Computed values

When CoP2 (cobalt diphosphide) in #14 (at 600 K) is calculated with r²SCAN, the lattice thermal conductivity along the a axis is 24 W m-1 K-1, the κ_lat (b axis) is 29 W m-1 K-1 and the κ_lat (c axis) is 26 W m-1 K-1.

We ran r²SCAN on Li2SrSnS4 in I-42m (at 600 K) and found that its phonon thermal conductivity (κph) is 1.2 W m-1 K-1, its isotopically pure lattice thermal conductivity is 1.2 W m-1 K-1, its κL at 100 nm grain size is 1.1 W m-1 K-1, its thermal diffusivity of the lattice is 0.68 mm²/s, its constant-volume volumetric heat capacity ρc_v is 1.80 MJ/(m³ K) and its specific-heat-weighted anharmonic phonon linewidth in percent of frequency is 6.9.

We ran r²SCAN on MgZn2S3 in Cmc21 (at 600 K) and found that its lattice thermal conductivity along the a axis is 6.3 W m-1 K-1, its κ_lat (b axis) is 6.8 W m-1 K-1 and its κ_lat (c axis) is 7.5 W m-1 K-1.

When YCrSeO6 in #163 (at 300 K) is calculated with r²SCAN+U, the lattice thermal conductivity along the a axis is 14 W m-1 K-1, the κ_lat (b axis) is 14 W m-1 K-1 and the κ_lat (c axis) is 10 W m-1 K-1.

We ran r²SCAN+U on MoO2Te in #2 (at 300 K) (remark: metallic, and in good metals electrons carry most of the heat; the lattice part leaves out scattering by electrons, so may be too high) and found that its lattice thermal conductivity along the a axis is 7.6 W m-1 K-1, its κ_lat (b axis) is 7.8 W m-1 K-1 and its κ_lat (c axis) is 5.9 W m-1 K-1.

When Pr3WO6(BO3) in #173 (at 600 K) is calculated with r²SCAN, the lattice thermal conductivity along the a axis is 1.5 W m-1 K-1, the κ_lat (b axis) is 1.5 W m-1 K-1 and the κ_lat (c axis) is 1.5 W m-1 K-1.

When NaSi2N3 in Cmc21 (at 300 K) is calculated with r²SCAN, the phonon thermal conductivity (κph) is 39 W m-1 K-1, the isotopically pure lattice thermal conductivity is 39 W m-1 K-1, the κL at 100 nm grain size is 16 W m-1 K-1, the thermal diffusivity of the lattice is 16 mm²/s, the constant-volume volumetric heat capacity ρc_v is 2.39 MJ/(m³ K) and the specific-heat-weighted anharmonic phonon linewidth in percent of frequency is 0.60.

We ran r²SCAN on PtSnSe in #198 (at 600 K) and found that its phonon thermal conductivity (κph) is 4.9 W m-1 K-1, its isotopically pure lattice thermal conductivity is 4.9 W m-1 K-1, its κL at 100 nm grain size is 3.0 W m-1 K-1, its thermal diffusivity of the lattice is 2.5 mm²/s, its constant-volume volumetric heat capacity ρc_v is 1.95 MJ/(m³ K) and its specific-heat-weighted anharmonic phonon linewidth in percent of frequency is 1.0.

We ran r²SCAN on LuY7O12 in I212121 (at 300 K) and found that its phonon thermal conductivity (κph) is 10 W m-1 K-1, its isotopically pure lattice thermal conductivity is 10 W m-1 K-1, its κL at 100 nm grain size is 4.9 W m-1 K-1, its thermal diffusivity of the lattice is 4.6 mm²/s, its constant-volume volumetric heat capacity ρc_v is 2.26 MJ/(m³ K) and its specific-heat-weighted anharmonic phonon linewidth in percent of frequency is 1.3.

When Zn2SnGeAs4 in #82 (at 600 K) is calculated with r²SCAN, the phonon thermal conductivity (κph) is 7.2 W m-1 K-1, the isotopically pure lattice thermal conductivity is 7.2 W m-1 K-1, the κL at 100 nm grain size is 3.8 W m-1 K-1, the thermal diffusivity of the lattice is 4.2 mm²/s, the constant-volume volumetric heat capacity ρc_v is 1.71 MJ/(m³ K) and the specific-heat-weighted anharmonic phonon linewidth in percent of frequency is 2.0.

We ran r²SCAN on EuZrS3 in #62 (at 300 K) and found that its phonon thermal conductivity (κph) is 2.1 W m-1 K-1, its isotopically pure lattice thermal conductivity is 2.1 W m-1 K-1, its κL at 100 nm grain size is 1.6 W m-1 K-1, its thermal diffusivity of the lattice is 1.3 mm²/s, its constant-volume volumetric heat capacity ρc_v is 1.67 MJ/(m³ K) and its specific-heat-weighted anharmonic phonon linewidth in percent of frequency is 2.8.

When Zr3Ni4Sb2As2 in #121 (at 300 K) is calculated with r²SCAN, the phonon thermal conductivity (κph) is 6.9 W m-1 K-1, the isotopically pure lattice thermal conductivity is 7.1 W m-1 K-1, the κL at 100 nm grain size is 4.4 W m-1 K-1, the thermal diffusivity of the lattice is 3.4 mm²/s, the constant-volume volumetric heat capacity ρc_v is 2.07 MJ/(m³ K) and the specific-heat-weighted anharmonic phonon linewidth in percent of frequency is 0.68.

We ran r²SCAN+rVV10 on AgCd2InS4 in #121 (at 300 K) and found that its lattice thermal conductivity along the a axis is 1.7 W m-1 K-1, its κ_lat (b axis) is 1.7 W m-1 K-1 and its κ_lat (c axis) is 2.0 W m-1 K-1.

When TlMnAs3S6 in P31c (at 300 K) is calculated with r²SCAN, the lattice thermal conductivity along the a axis is 0.27 W m-1 K-1, the κ_lat (b axis) is 0.27 W m-1 K-1 and the κ_lat (c axis) is 2.0 W m-1 K-1.

We ran r²SCAN on Sr3FeN3 in #176 (at 300 K) (remark: metallic, and in good metals electrons carry most of the heat; the lattice part leaves out scattering by electrons, so may be too high) and found that its phonon thermal conductivity (κph) is 4.8 W m-1 K-1, its isotopically pure lattice thermal conductivity is 4.8 W m-1 K-1, its κL at 100 nm grain size is 2.8 W m-1 K-1, its thermal diffusivity of the lattice is 2.6 mm²/s, its constant-volume volumetric heat capacity ρc_v is 1.85 MJ/(m³ K) and its specific-heat-weighted anharmonic phonon linewidth in percent of frequency is 2.3.

When Ca2YNbO6 in #14 (at 300 K) is calculated with r²SCAN, the lattice thermal conductivity along the a axis is 2.6 W m-1 K-1, the κ_lat (b axis) is 2.6 W m-1 K-1 and the κ_lat (c axis) is 2.7 W m-1 K-1.